[r2SCAN] LaMnCoC2 in I-4m2: reflectance (450 nm) = 44 %, reflectance (550 nm) = 47 %, reflectance (633 nm) = 52 %, reflectance (650 nm) = 52 %
[r2SCAN] Rb2RhTe3O12 in R-3m: energy of formation = -1.26 eV/atom
[r2SCAN+rVV10] (0001) alpha-Ge3N4 surface (remark: about 0.3 eV less on a face of like energy): surface semilocal electron affinity = 4.13 eV, surface semilocal ionisation energy = 6.93 eV
[r2SCAN+rVV10] ordered Ta0.5Nb0.5C in P-6m2, chromium at the niobium position, 1 in every 8 substituted: density of states within about 0.4 eV of the Fermi level = 0.392 states/eV per atom, spin polarisation near the Fermi level = 9.04 %, largest spin moment on one atom = 2.277 μB
[HSE06] amorphous Ta2O5, Sn on Ta's site, mean over sites (remark: this method failed its lab check; a learned potential made the glass): transition level above valence band (0/-1) = 1.09 eV, transition level below conduction band (0/-1) = 3.79 eV, transition level above valence band (-1/-2) = 4.66 eV, transition level below conduction band (-1/-2) = 0.22 eV, transition level above valence band (-2/-3) = 3.30 eV, transition level below conduction band (-2/-3) = 1.58 eV
[r2SCAN] Ag2InGaS4 in I-4 (remark: signs depend on the cell's orientation): piezoelectric strain coefficient (d14) = 16.0 pC/N, piezoelectric strain coefficient (d15) = -0.9 pC/N, piezoelectric strain coefficient (d31) = -1.7 pC/N, piezoelectric strain coefficient (d36) = 7.5 pC/N
[r2SCAN+rVV10 with HSE06 band edges] PdGeSeS2 in C2/m, fluorine at the selenium position: emission width at 300 K (hole capture at charge 0) = 0.24 eV
[r2SCAN] Ca2Pd5Sn in I4mm: mean Bader basin volume (Ca) = 11.8 Å³, mean Bader basin volume (Pd) = 20.1 Å³, mean Bader basin volume (Sn) = 20.4 Å³
[r2SCAN] 2H-AuAlO2 in P63/mmc: quadrupole coupling size (O) = 3.41 MHz, highest NQR line (O) = 1.02 MHz
[r2SCAN+U] TlGa2NpBr6 in P21/c: mean Bader basin volume (Tl) = 34.0 Å³, mean Bader basin volume (Ga) = 27.2 Å³, mean Bader basin volume (Np) = 22.3 Å³, mean Bader basin volume (Br) = 40.2 Å³
[r2SCAN] amorphous Co68B32 (remark: a learned potential made the glass): density = 8.026 g/cm³, mean coordination = 11.86, mean bond length = 2.334 Å, formation energy = -0.023 eV/atom
[r2SCAN with HSE06 band edges] Ca5Si2O8(CO3) in P2_1/c, calcium-site vacancy, crystallographic site 4e, x/a = 0.33, y/b = 0.01, z/c = 0.13 (remark: further charges may be stable): emission width at 300 K (electron capture at charge -1) = 0.79 eV
[r2SCAN] CoInAl4 in Pmma: elastic constant (C44) = 32.5 GPa, elastic constant (C55) = 41.8 GPa, elastic constant (C66) = 82.9 GPa
[GW (G₀W₀@r2SCAN)] ordered Mg0.5Hg0.5Se in R3m: theoretical least direct gap = 1.31 eV, quasiparticle weight at valence top = 0.74, quasiparticle weight at conduction bottom = 0.78, theoretical band gap with spin-orbit coupling = 1.22 eV, theoretical least direct gap with spin-orbit coupling = 1.22 eV
[HSE06] Hf2SiN in Immm: lowest optical phonon at the zone centre (negative if imaginary) = -39.51 cm⁻¹
[MS2] CsRbCaCl4 in I4mm, -2.4% (001) biaxial strain: volume = 33.4 Å³/atom
[r2SCAN] CaIr3Ge2 in P6/mmm: quadrupole coupling size (Ge) = 40.0 MHz, highest NQR line (Ge) = 6.66 MHz
[r2SCAN] MnIr5Al6 in Cmmm: net moment = 0.00 μB/atom
[LDA] chalcopyrite MgSiAs2, +3% biaxial strain parallel to (001), zero out-of-plane strain (remark: without LO-TO splitting): top optical phonon = 370 cm-1
[r2SCAN+rVV10 shifted to the HSE06 gap] CsK2AgO2 in I4/mmm: onset of direct absorption at 1 per μm = 3.27 eV, theoretical onset above band gap = 0.48 eV, onset of direct absorption at 10 per μm = 4.23 eV, direct absorption at 589 nm = 0.00 per μm, efficiency of an ideal solar cell 0.5 μm thick by direct absorption = 2.4 %
[r2SCAN+U] CaFe3F9 in P2_1/m: mean Bader basin volume (Ca) = 11.5 Å³, mean Bader basin volume (Fe) = 9.0 Å³, mean Bader basin volume (F) = 14.0 Å³
[r2SCAN] MgAl(HPO4)(PO4)·2H2O in P2_1: shear modulus = 32.7 GPa, Young's modulus = 78.5 GPa, Poisson ratio = 0.20, density = 2.46 g/cm³, hydrostatic bulk modulus = 42.4 GPa, universal anisotropy index = 0.24
[r2SCAN+rVV10] amorphous Ge13Te22Se65 (remark: a learned potential made the glass; this method failed its lab check; its conductivities tend to be low): Allen-Feldman thermal conductivity (100 K) = 0.114 W/(m K), Allen-Feldman thermal conductivity (150 K) = 0.119 W/(m K), Allen-Feldman thermal conductivity (200 K) = 0.120 W/(m K), Allen-Feldman thermal conductivity (250 K) = 0.121 W/(m K), Allen-Feldman thermal conductivity (400 K) = 0.122 W/(m K), Allen-Feldman thermal conductivity (500 K) = 0.123 W/(m K)
[PBEsol] Ba3MoO6 in C2/m, -0.75% (001) biaxial strain: lowest optical phonon at the zone centre (negative if imaginary) = 65.22 cm⁻¹, mean electronic relative permittivity = 4.961, long-wavelength refractive index (mean over directions) = 2.227